Calculated properties

| formula | space group | functional | result |
|---|---|---|---|
| RuAl6 | Cmcm, no. 63 | DFT (r2SCAN) | avg. Bader vol. (Ru) 37.9 Å3; avg. Bader vol. (Al) 11.8 Å3 |
| TiMn2Co | F-43m, no. 216 | DFT (r2SCAN) | avg. Bader vol. (Ti) 10.2 Å3; avg. Bader vol. (Mn) 13.8 Å3; avg. Bader vol. (Co) 16.0 Å3 |
| V2Se3 | P21/m, no. 11 | DFT (r2SCAN) | avg. Bader vol. (V) 10.6 Å3; avg. Bader vol. (Se) 26.3 Å3 |
| V6MnSi | Pm-3 | DFT (r2SCAN) | avg. Bader vol. (V) 11.5 Å3; avg. Bader vol. (Mn) 15.7 Å3; avg. Bader vol. (Si) 17.8 Å3 |
| Cs3MnF5 | I4/mcm, no. 140 | r²SCAN+U | avg. Bader vol. (Cs) 34.5 Å3; avg. Bader vol. (Mn) 13.0 Å3; avg. Bader vol. (F) 17.7 Å3 |
| Sr5ZnIn4 | P4/mmm, no. 123 | DFT (r2SCAN) | avg. Bader vol. (Sr) 22.0 Å3; avg. Bader vol. (Zn) 38.4 Å3; avg. Bader vol. (In) 44.6 Å3 |
| AcBi2O4At | P4/mmm, no. 123 | DFT (r2SCAN) | avg. Bader vol. (Bi) 21.6 Å3; avg. Bader vol. (Ac) 20.6 Å3; avg. Bader vol. (O) 14.5 Å3; avg. Bader vol. (At) 44.9 Å3 |
| BiF5 | C2/c | r²SCAN+rVV10 | avg. Bader vol. (Bi) 12.0 Å3; avg. Bader vol. (F) 15.4 Å3 |